DFT results

PBE run on LiBaP (space group P6_3/mmc, No. 194) finished: unit-cell volume = 153.8 Å³, number of atoms in the cell = 6
r2SCAN run on ScMnP (space group Pnma, No. 62) finished: unit-cell volume (12 atoms) = 183.8 Å³
r²SCAN+rVV10 run on Sr3Bi2Te3 (space group Pmn21) finished: unit-cell volume = 589.0 Å³, number of atoms in the cell = 16, volume per atom = 36.81 Å³
PET-OMAD-S (machine-learned potential) run on SrZn5 (space group P6/mmm, No. 191) finished: cell volume V (Z = 1) = 112.9 Å³
OFR2 run on ScVFe2C (space group P4/mmm, No. 123) finished: unit-cell volume = 58.33 Å³, number of atoms in the cell = 5
r²SCAN+rVV10 run on CsY2CuS4 (space group Cmcm, No. 63) finished: unit cell volume = 765.8 Å³, number of formula units Z = 4
PET-OMat-S+D3(BJ) (machine-learned potential) run on SrCa3SiGe (space group Pm, No. 6) finished: volume of the unit cell = 336.2 Å³, number of formula units Z = 2, volume per atom = 28.02 Å³
r²SCAN+U run on Cu3NiO4(O2) (space group C2/c) finished: unit cell volume (Z = 8) = 781.6 Å³
r2SCAN run on MgPdF6 (space group R-3) finished: volume of the conventional unit cell (hexagonal axes, Z = 3) = 287.8 Å³
PBEsol run on Co2PtIrSi4 (space group Pm) finished: unit-cell volume = 103.1 Å³, number of formula units Z = 1
HSE06 run on Ti2Si2O7 (space group C2/m) finished: conventional cell volume (22 atoms) = 242.2 Å³
LAK run on Cs2PdCl4 (space group P4/mmm, No. 123) finished: unit-cell volume = 261.7 Å³, number of atoms in the cell = 7
MACE-MPA-0 (machine-learned potential) run on Mg3Mn2HgTe6 (space group P3m1) (remark: not the ground state) finished: cell volume = 416.0 Å³, number of formula units Z = 1
PBEsol run on NaLi2BiBr6 (space group R3, No. 146) finished: volume of the unit cell (hexagonal axes) = 820.2 Å³, number of formula units Z = 3
HSE03 run on CaIrMnSi2 (space group I-4m2, No. 119) finished: volume of the unit cell (Z = 2) = 169.9 Å³
r²SCAN+rVV10 run on Ti3SnC2 MAX phase (space group P63/mmc) finished: cell volume V (Z = 2) = 158.0 Å³
PET-OMat-S (machine-learned potential) run on Ta2WB2 (space group P4/mbm, No. 127) finished: unit cell volume (Z = 2) = 123.3 Å³, volume per atom = 12.33 Å³
RPBE run on CdZn2O3 (space group P3m1) finished: conventional cell volume (6 atoms) = 86.04 Å³, volume per atom = 14.34 Å³
r²SCAN+rVV10 run on CsNbS6 (space group Cc) finished: cell volume V (32 atoms) = 853.8 Å³
PBEsol run on Na2ScMnO4 (space group P2/m) finished: unit cell volume (Z = 1) = 88.35 Å³, volume per atom = 11.04 Å³
r2SCAN run on MgTiNb2 (space group P-3m1, No. 164) finished: unit-cell volume (Z = 18) = 1352 Å³
PET-OMat-S (machine-learned potential) run on B5NP4 (space group Cm, No. 8) finished: unit cell volume (Z = 2) = 210.0 Å³, volume per atom = 10.50 Å³
PET-OMat-S (machine-learned potential) run on Na2LiNiH6 (space group Fm-3m, No. 225) finished: unit cell volume (Z = 4) = 356.6 Å³, volume per atom = 8.916 Å³
PBE+D3(BJ)+U run on half-Heusler LiCdAs (space group F-43m) finished: cell volume V = 240.9 Å³, number of atoms in the cell = 12